Simulation summary

rhombohedral W3N2 (tungsten nitride) in R-3m, no. 166 by r2SCAN -> conventional cell volume (hexagonal axes, 15 atoms) 169.3 Å³
cubic intermetallic MgPd2Ga in Fm-3m, no. 225 by PET-OMAD-S (machine-learned potential) -> unit-cell volume (16 atoms) 234.7 Å³
tetragonal intermetallic SrMg6In2 in P4/mmm, no. 123 by BLYP -> unit-cell volume (9 atoms) 244.2 Å³, volume per atom 27.13 Å³
Mn3Zn11 in Immm by r2SCAN -> unit cell volume 411.0 Å³, number of formula units Z 2
orthorhombic ordered SnSe0.5S0.5 in Pmn21, no. 31 by r²SCAN+rVV10 -> unit-cell volume 207.2 Å³, number of atoms in the cell 8, volume per atom 25.90 Å³
SrMg2N2 in P-3m1 by PET-MAD-S 1.6 (machine-learned potential) -> unit cell volume (5 atoms) 72.08 Å³
monoclinic ordered Si0.5Sn0.25Ge0.25 in Cc, no. 9 by SevenNet-0 (machine-learned potential) -> cell volume 391.8 Å³, number of atoms in the cell 16
monoclinic C18H10Cl2As2O4 in P21/c, no. 14 by r²SCAN+D3(BJ) -> unit cell volume 812.0 Å³, number of atoms in the cell 72
rhombohedral GeSi6C in R3m, no. 160 by PET-OMat-S (machine-learned potential) -> conventional cell volume (hexagonal axes) 440.7 Å³, number of formula units Z 3
MgFe2O4 in Fd-3m by HSE06 -> unit cell volume (56 atoms) 603.1 Å³, volume per atom 10.77 Å³
Ca6La6ScGa6Al6Hf6SbO48 in P1 by r2SCAN -> conventional cell volume 1034 Å³, number of formula units Z 1
orthorhombic intermetallic Mg2ScSn3 in Cmmm, no. 65 by r2SCAN -> unit-cell volume 275.1 Å³, number of formula units Z 2
orthorhombic K2CrS2 (potassium chromium sulfide) in Ibam, no. 72 by r2SCAN -> volume of the conventional unit cell 535.2 Å³, number of formula units Z 4
ZnTe in R3m by PBEsol -> volume of the unit cell (hexagonal axes, Z = 3) 167.6 Å³, volume per atom 27.94 Å³
molybdenum(VI) oxide-II in P21/m, no. 11 by rev-vdW-DF2 -> unit-cell volume (Z = 2) 102.0 Å³
AgSbSe2 in P3m1 by AM05 -> conventional cell volume 117.5 Å³, number of atoms in the cell 4